First-principles data

* CdSiAsP (I212121), (110) surface, ending in P over CdSi, from the bulk band edges: HSE06 VBM depth below vacuum 5.6 eV
* Zr3Pd2Cu (P4/mmm): r2SCAN imaginary part of the dielectric constant due to interband transitions at 0.5 eV 126, imaginary part of the dielectric constant due to interband transitions at 0.75 eV 62, imaginary part of the dielectric constant due to interband transitions at 1 eV 35, imaginary part of the dielectric constant due to interband transitions at 1.25 eV 24, imaginary part of the dielectric constant due to interband transitions at 1.5 eV 19, imaginary part of the dielectric constant due to interband transitions at 2 eV 10
* Co₃MnO₈ (P6₃mc): r2SCAN+U ab-plane hole mass 11 m0
* Ba₆Te₃SeS₂ (C2/m), nitrogen on the selenium site (NSe): HSE06 donor level (+/0) above Ev 0.47 eV, donor level (+/0) below Ec 1.88 eV, acceptor level (0/-) above Ev 1.44 eV, acceptor level (0/-) below Ec 0.91 eV